First-principles data

[r2SCAN+rVV10] ordered La2AsSe0.5S0.5 (Imma): first-neighbor distance r(La–As) = 3.01 Å, first-neighbor distance r(La–S) = 3.03 Å, first-neighbor distance r(La–Se) = 3.07 Å
[hybrid DFT (HSE06)] ordered Zn0.5Cd0.5P2 (Pc), shear strain of +1.5% between the [010] and [001] directions: calculated band gap E_g = 2.15 eV
[HISS] Ba2Au5Ag5 (Pmmm), Cs_{Ba} (next to 12 Ag and 6 Au), x_Cs = 25%: mean density of states in a window of roughly ±0.4 eV centred on E_F = 0.313 states/eV per atom
[DFT (r2SCAN)] YPd3Ag2 (Cmmm): reflectivity for light of wavelength 450 nm = 47 %, reflectivity for light of wavelength 550 nm = 46 %, reflectivity for light of wavelength 633 nm = 48 %, reflectivity for light of wavelength 650 nm = 49 %
[DFT (PBEsol)] BaPbNCl (Pmm2), 6 GPa: mean density of states in a window of roughly ±0.2 eV centred on E_F = 0.217 states/eV per atom, average Fermi velocity = 4.932 10⁵ m/s
[DFT (r2SCAN)] HfTiPdCu (P4mm): average Bader volume per Hf atom = 18.3 Å³, average Bader volume per Ti atom = 11.8 Å³, average Bader volume per Pd atom = 19.4 Å³, average Bader volume per Cu atom = 14.9 Å³
[DFT (r2SCAN)] Cr5B3 (102) surface (I4/mcm), treated as non-magnetic: workfunction = 4.66 eV; vs expt.: Cr5B3 (I4/mcm): work function = 2.74 eV (298 K)
[DFT (r2SCAN)] CuZnSnO4 (Imma): electron effective mass along the b axis = 0.93 m_0, a-axis electron effective mass = 1.0 m_0, electron effective mass along c = 1.1 m_0
[r2SCAN with spin–orbit coupling] Cs5PS4Cl2 (Amm2): VB spin splitting = 2 meV, spin-orbit-induced spin splitting in the conduction band = 1 meV
[DFT (r2SCAN)] ordered Ba0.25Sr0.75ZrO3 (Pm) (remark: signs depend on the cell's orientation): r33 (ionic) = 1.13 pm/V, r11 (ionic) = -1.01 pm/V, r42 (ionic) = 0.56 pm/V, r51 (ionic) = 0.56 pm/V, r31 (ionic) = 0.45 pm/V, r62 (ionic) = 0.28 pm/V
[r2SCAN+rVV10] C20H36Sn2 (P-1): m_e* = 0.82 m_0
[r2SCAN+rVV10] Rb3TeS2 (P-62m): energy offset between the first and second valence bands = 0.00 eV
[DFT (r2SCAN)] YHfNi2 (P4/mmm): real relative permittivity (n² − k²) at 633 nm = 0.28, imaginary relative permittivity (2nk) at 633 nm = 11
[DFT (PBEsol)] In4P3Te (Pm-3m) (remark: doubtful: the cell and its end members may not have kept one structure): energy of mixing ΔE_mix (reference states: InTe and InP, both in space group Fm-3m) = 85.63 meV per atom
[r2SCAN with spin–orbit coupling] Sr2RhTaO6 (I4/m), free holes (remark: The undoped crystal's own electrons and holes change the coefficient by 10 μV/K or more up to 10¹⁸ per cm³ at 900 K, and the second set's often at heavier doping and lower temperature too. Those values hang on the gap, and on giving electrons and holes the same relaxation time. r2SCAN usually makes a gap too narrow. HSE06 gives these bands a gap of 2.99 eV): thermopower S with 1e+18 carriers/cm³ at 300 K = 724 μV/K, thermopower S with 1e+19 carriers/cm³ at 300 K = 526 μV/K, thermopower S with 1e+20 carriers/cm³ at 300 K = 331 μV/K, thermopower S with 1e+21 carriers/cm³ at 300 K = 151 μV/K
[DFT (PBEsol)] Pt10CoNi (P2/m) (remark: not the ground state): total magnetic moment per atom = 0.31 μB/atom
[DFT (r2SCAN)] MgMnCo (P4mm): largest spin magnetic moment in an atom-centered sphere = 3.49 μB
[DFT (r2SCAN)] LaLuO3 (R-3), at T = 600 K: frequency below which phonons contribute 50% of κ_L in 100 nm grains = 59 1/cm, frequency below which phonons contribute 90% of κ_L in 100 nm grains = 160 1/cm
[DFT (PBEsol)] Sr2Rh4CuSb3 (C222), Co_{Rh} (site 1 of 3), site fraction 1/12: lattice parameter along the a axis = 6.115 Å, unit-cell parameter b = 6.122 Å, c lattice constant = 10.84 Å, average distance from the dopant site to its 4 nearest neighbors = 2.529 Å, relative variation of the volume per atom = -0.526 %
[r2SCAN+rVV10] Cs2KInCl5 (Cmc21): In 5s PDOS at E_F (states/eV/In atom) = 0.32, In 5p PDOS at E_F (states/eV/In atom) = 0.070, Cl 3p PDOS at E_F (states/eV/Cl atom) = 0.041
[DFT (r2SCAN)] Ti2Au2C (R-3m), (10-11) surface, 7.9 Å film: workfunction = 3.72 eV
[r2SCAN+rVV10 with HSE06 band edges] Ag2CdSnSe2S2 (Fmm2), In_{Cd}: (0/+1) thermodynamic transition level above the valence band edge = 0.89 eV, (0/+1) thermodynamic transition level below the conduction band edge = 0.02 eV
[DFT (r2SCAN)] BiAsO4 (I41/a): As quadrupolar coupling constant C_Q (absolute value) = 29.0 MHz, highest zero-field quadrupole resonance frequency of the As nuclei = 14.5 MHz, principal EFG component V_zz at the O site = 13.5 ×10²¹ V/m², quadrupole asymmetry parameter for oxygen = 0.48, O quadrupolar coupling constant C_Q (absolute value) = 8.36 MHz, highest zero-field quadrupole resonance frequency of the O nuclei = 2.41 MHz
[hybrid DFT (HSE06)] PbCdSn2Se4 (P2/m): V/N = 26.7 Å3/atom
[r2SCAN+U] CaMgCoF6 (P-31c): Ca-projected mean phonon frequency = 227 1/cm, Mg-projected mean phonon frequency = 352 1/cm, Co-projected mean phonon frequency = 222 1/cm, F-projected mean phonon frequency = 288 1/cm
[DFT (r2SCAN)] RbCuZrS3 (Cmcm): m_e* = 0.92 m_0
[r2SCAN+rVV10] (NH4)4HgBr6 (P4/mnc): m_e* = 0.46 m_0
[r2SCAN+U+rVV10 shifted to the HSE06 gap] KMnVCl6 (P312): ordinary refractive index at 589 nm = 1.82, c-axis refractive index at 589 nm = 1.75
[a learned potential (on structures that it relaxed and DFT didn't)] Mg10Ni3O16 (C2/m), ion: Cu, by: interstitial, directions: 1: lowest barrier to long-range interstitial Cu migration from a machine-learned interatomic potential = 2.85 eV
[r2SCAN+rVV10 shifted to the HSE06 gap] CsSmCdSe3 (Cmcm) (remark: 4f levels left out): photon energy hν at the 1 per micron onset of direct absorption = 3.14 eV, calculated optical absorption onset relative to E_g = 0.10 eV, photon energy hν at the 10 per micron onset of direct absorption = 3.48 eV, direct-transition absorption coefficient α(589 nm) = 0.00 per μm, maximum theoretical PV efficiency for a 0.5-micrometer-thick absorber (direct absorption only) = 3.2 %
[DFT (r2SCAN)] ScGaO3 (P63/mmc): maximum polar-mode LO frequency ω_LO = 720 1/cm
[DFT (r2SCAN)] FeSbTe (P21/c): elastic constant C11 = 184 GPa, elastic constant C12 = 28.9 GPa, elastic constant C13 = 21.8 GPa, elastic constant C22 = 192 GPa, elastic constant C23 = 24.6 GPa, elastic constant C33 = 154 GPa